Sr3Ce2UN6 (C2/m)
functional: r2SCAN meta-GGA
Drude plasma energy ħΩ_p: 0.55 eV
rms Fermi velocity ⟨v_F²⟩^(1/2): 0.52 ×10⁵ m/s
ρλ: 95.2 ×10⁻¹⁶ Ω m²
lowest plasma frequency ω_p: 0.52 eV
largest intraband plasma frequency: 0.58 eV
resistivity–mean free path product along the best axis: 88.0 ×10⁻¹⁶ Ω m²

Ba2TiS4 (Pnma), substitutional Ho on the Ba site (Ho_Ba), site 4c at 0.02 0.25 0.17
functional: r²SCAN+rVV10 with HSE06 band edges
remark: further charges may be stable
zero-phonon line for hole capture in charge state 0: 2.48 eV
relaxation energy for hole capture in charge state 0: 0.49 eV
⟨ħω⟩ (h⁺ capture, initial q = 0): 31 meV
Huang–Rhys factor S (lower bound, hole capture, q = 0): 15.8
classical barrier for nonradiative hole capture in charge state 0: 2.00 eV
photoluminescence peak energy for radiative recombination of a valence-band hole with the defect in charge state 0: 1.98 eV

Sn–Al–O glass (21.4 at.% Sn, 14.3 at.% Al and 64.3 at.% O)
functional: r²SCAN+rVV10
remark: a learned potential made the glass
harmonic lattice specific heat C_V at 500 K: 0.548 J/g·K
harmonic lattice specific heat C_V at 600 K: 0.571 J/g·K

La2Pd5Zn3 (Ibam)
functional: r2SCAN meta-GGA
bulk resistivity times mean free path along the axis where the product is largest: 28.9 ×10⁻¹⁶ Ω m²

GaHf5S8 (C2/m)
functional: r2SCAN meta-GGA
Fermi-level DOS projected onto Ga 4s orbitals (per eV per Ga atom): 0.022
Fermi-level DOS projected onto Ga 4p orbitals (per eV per Ga atom): 0.56
Fermi-level DOS projected onto Hf 5d orbitals (per eV per Hf atom): 1.07
Fermi-level DOS projected onto S 3p orbitals (per eV per S atom): 0.11

Pd4Ga (Cmmm), on the lattice of Pd4Si
functional: DFT-LDA
theoretical energy gap: 0.00 eV

Mg2Al2S3Te2 (P-3m1), two-dimensional crystal, 2 layers
functional: PET-MAD-S 1.6+D3(BJ) (machine-learned potential)
energy of cleavage: 0.26 J m-2

La4Rh3 (I-43d)
functional: r2SCAN meta-GGA
volume-specific absorption cross-section σ_abs/V of a small sphere in H₂O (400–700 nm): 13 μm²/μm³
volume-specific absorption cross-section σ_abs/V of a small sphere in H₂O (700–1350 nm): 4.3 μm²/μm³

Mg2SnSiP4 (I-4)
functional: MACE-MPA-0 (machine-learned potential)
wavenumber of the lowest-lying optical phonon at the Brillouin zone centre (negative if imaginary): 110.9 1/cm

MgV2O5 (Cmcm)
functional: r²SCAN+U
ρ_calc: 3.39 g/cm3
energy above the lowest-energy combination of other phases: 20 meV atom⁻¹

ScAuZnAl (F-43m)
functional: r2SCAN meta-GGA
formation enthalpy: -0.58 eV/atom

BaZn2Si2O7 (Cmcm), +4.5% shear strain between [100] and [001]
functional: mTASK
m_e*: 0.47 mₑ

LiEuAsS3 (P21/c)
functional: r2SCAN meta-GGA
normalized volume derivative of the magnetic moment, (V/M)(dM/dV): 0.03
inverse volume compressibility: 36.3 GPa

LaPd2Si (Cmcm)
functional: r2SCAN meta-GGA
spectral reflectance R(λ) at 450 nm: 46 %
spectral reflectance R(λ) at 550 nm: 41 %
spectral reflectance R(λ) at 633 nm: 48 %
spectral reflectance R(λ) at 650 nm: 49 %

MnSc2S4 (C2/m)
functional: r²SCAN + SOC
E_MCA: 0.057 meV per magnetic atom

Fe3Al8 (Cmcm)
functional: r2SCAN meta-GGA
total magnetic moment per atom: 0.00 μB per atom

h-BN (P63/mmc), substitutional C on the N site adjacent to substitutional C on the N site (C_N–C_N)
functional: HSE06 hybrid DFT
pairing energy for Fermi level at the valence band maximum (energy cost of separating the pair): 0.04 eV
pairing energy for Fermi level in the middle of the gap (energy cost of separating the pair): -0.19 eV
pairing energy for Fermi level at the conduction band minimum (energy cost of separating the pair): -1.23 eV
pairing energy for neutral pair from neutral constituents (energy cost of separating the pair): -0.15 eV

KCr3Se3 (P63/m), at 300 K
functional: r2SCAN meta-GGA
frequency at which the normalised accumulated lattice thermal conductivity for 100 nm crystallites reaches 50%: 57 1/cm
frequency at which the normalised accumulated lattice thermal conductivity for 100 nm crystallites reaches 90%: 177 1/cm

MoCl2 (Cmce)
functional: r²SCAN+U+rVV10
m_h* along a: 5.5 mₑ
m_h* along c: 8.1 mₑ
effective hole mass parallel to b: 14 mₑ

LaPt3Ga2 (P6/mmm)
functional: r2SCAN meta-GGA
mean atomic volume: 18.3 Å³/atom

MgNb2O6 (P42/mnm), hole transport
functional: r²SCAN + SOC
300 K Seebeck coefficient when doped to 1e+18 carriers per cubic centimeter: 578 μV K⁻¹
300 K Seebeck coefficient when doped to 1e+19 carriers per cubic centimeter: 381 μV K⁻¹
300 K Seebeck coefficient when doped to 1e+20 carriers per cubic centimeter: 193 μV K⁻¹
300 K Seebeck coefficient when doped to 1e+21 carriers per cubic centimeter: 54 μV K⁻¹

HfZrO4 (Pc), substitutional F on the O site adjacent to substitutional La on the Hf site (F_O–La_Hf), an ordered alloy
functional: HSE06 hybrid DFT
remark: shallow levels aren't counted
q_min (most negative stable charge): -2 e

SmPdSb2 (P4/nmm)
functional: r2SCAN meta-GGA
stiffness coefficient c11: 116 GPa
stiffness coefficient c12: 50.5 GPa
stiffness coefficient c13: 54.6 GPa
stiffness coefficient c33: 107 GPa
stiffness coefficient c44: 33.4 GPa
stiffness coefficient c66: 32.2 GPa

Mg14NiAlO16 (P4/mmm)
functional: r²SCAN+U
electron DOS effective mass: 0.36 mₑ
conduction-band effective DOS at 300 K: 5.5e+18 cm^-3
E(next same-spin CB) − E(lowest CB): 1.94 eV
hole DOS effective mass: 14 mₑ
hole effective density of states (Nv) at 300 K: 1.4e+21 cm^-3
splitting between the top valence band and the next same-spin band: 0.83 eV

LaBiO3 (R3c)
functional: DD-RSH-CAM with spin-orbit coupling
theoretical energy gap: 4.65 eV

LaYPt2 (Amm2)
functional: r2SCAN meta-GGA
bulk resistivity times mean free path along the axis where the product is largest: 20.9 ×10⁻¹⁶ Ω m²

La4As2PS (P2/m)
functional: r²SCAN+rVV10
density of states at the Fermi level: 0.25 per eV per atom

CoGa2O5 (R-3m)
functional: r²SCAN+U
ρ_calc: 5.32 g/cm3
energy above the lowest-energy combination of other phases: 211 meV atom⁻¹

In2NpO6 (P42/mnm)
functional: r²SCAN+U
energy above the ground-state hull: 7 meV atom⁻¹
ρ_calc: 7.75 g/cm3

HgGeSe (P3m1)
functional: HSE06 + SOC
carrier concentration n = p in the undoped material at 300 K: 3.1e+17 cm^-3
carrier concentration n = p in the undoped material at 600 K: 5.8e+18 cm^-3
carrier concentration n = p in the undoped material at 900 K: 2e+19 cm^-3

B–Ge–O glass (21 at.% B, 15.8 at.% Ge and 63.2 at.% O)
functional: r²SCAN with HSE06's shift
remark: a learned potential made the glass
theoretical Tauc optical gap: 5.738 eV
n (λ = 633 nm): 1.549

Ca2GeF8 (C2/m), on the lattice of Sr2GeF8
functional: GW (G0W0@PBEsol)
theoretical energy gap: 9.38 eV